DFT results

[r2SCAN+U] FeScTeO6 (P4_2nm): shear modulus = 96.4 GPa, Young's modulus E = 248 GPa, Poisson's ratio (μ) = 0.29, density = 5.29 g/cm^3, bulk modulus (K) = 192 GPa, Ranganathan–Ostoja-Starzewski anisotropy index = 1.1